Crystal; Symmetry; System; Functional; Remark; Result
Ag1 Ca6 Pt1; Amm2; +1.5% strain applied along the [010] axis; PET-OMAD-S (machine-learned potential); without LO-TO splitting; highest Γ-point phonon frequency 195 cm-1
Fe5Ir4; I4/mmm; -; r2SCAN; -; "unscreened plasma frequency 2.45 eV; √⟨v_F²⟩ 1.96 ×10⁵ m/s; ρ_0 × λ 18.1 ×10⁻¹⁶ Ω m²; lowest free-carrier plasma energy 2.38 eV; maximum plasma frequency 2.58 eV; best-axis ρλ 16.6 ×10⁻¹⁶ Ω m²"
AgZn2BO4; I-42m; -; HSE06; -; "ε_∞ 3.92; refraction index 1.98; linear birefringence 0.040; below-bandgap Fresnel reflectance 0.108; electronic polarizability 9.77 Å³ per formula unit"
C8H11BF4N6O2; P-1; -; r²SCAN+SOC; -; r2SCAN-calculated gap including spin-orbit effects 3.25 eV